Computed values

| Crystal | Symmetry | System | Theory | Remark | CBM effective mass [m_e] |
|---|---|---|---|---|---|
| K4SnPbSe2Te2 | Pm | - | r2SCAN | - | 0.38 |
| Ga₃Ba₃Si₂SbO₁₄ | P321 | - | HSE06 | - | 0.44 |
| Al₂RuZr | F4̄3m | - | SCAN+rVV10 | - | 0.28 |
| Nb3SBrCl6 | P3m1 | - | r²SCAN+rVV10 | - | 3.70 |
| InMnF₅ | C2/c | - | r²SCAN+U | - | 0.54 |
| C₁₀H₆B₂F₄N₄ | C2/m | 4 GPa | rMS-RPBEl | - | 3.41 |
| K₃AsS₃ (potassium thioarsenite) | P2₁3 | - | r²SCAN+rVV10 | - | 14.00 |
| Hg₂AgBSe₄ | I4̄ | - | HSE06 | - | 0.07 |
| KPSeS2 | Immm | - | r²SCAN+rVV10 | - | 0.69 |
| CsYMnCl6 | P-31m | - | BEEF-vdW | - | 3.16 |
| HgBeGe₂As₄ | Aem2 | - | r2SCAN | doubtful: the gap is so narrow that the bands may be inverted | 0.04 |
| HgCd₂BeMg₂S₆ | Pm | - | r2SCAN | - | 0.23 |
| trirutile zinc tantalate | - | - | r2SCAN | - | 1.90 |
| CdPbK₂Cl₆ | P4mm | - | r²SCAN+rVV10 | - | 0.43 |
| PdCs₂S₂ | Immm | - | PBEsol | doubtful | 1.09 |
| Mo₃Na₂Te₃O₁₆ | C2 | - | r2SCAN | - | 20.00 |
| MnLi₃Cl₆ | P2₁/c | - | r²SCAN+U | - | 20.00 |
| Al₂AuAgSe₄ | I4̄ | - | SCAN+rVV10 | - | 0.12 |
| Sn₃SiS₄Se₄ | P2/m | - | r²SCAN+D3(BJ) | - | 0.38 |
| CaCs₂I₃Cl | Immm | - | LDA | - | 0.31 |
| CaSe₂O₅ (calcium diselenite) | C2/c | - | BEEF-vdW | - | 2.76 |
| MnTl₂Cl₄ | P2₁/m | - | r²SCAN+U+rVV10 | - | 0.63 |
| ZnIn2Po4 | I-4 | - | r²SCAN+rVV10 | - | 0.04 |
| SmTbNBr3 | C2/m | - | r²SCAN+rVV10 | - | 1.40 |
| LaLiCs₂I₆ | P3̄m1 | - | r²SCAN+rVV10 | - | 1.80 |
| RbCsBr₂Cl₄ | P3̄m1 | SL with (m, n) = (3, 3) | r2SCAN | - | 1.22 |
| Bi2ScInO6 | R3 | - | r2SCAN | - | 0.73 |
| V4O5(PO4)2 | P1 | - | r²SCAN+U | - | 2.60 |
| MnCa₂SbO₆ | C2/m | under +1.2% shear between [001] and [010] | r²SCAN+rVV10 | not the ground state | 1.12 |
| SnBr4·5H2O | C2/c | - | r²SCAN+rVV10 | - | 0.70 |